Calculated properties

With hybrid DFT (HSE06), we obtain for Y2Cr3S12 (space group P-1) a magnetic moment per formula unit of 0.00 μB.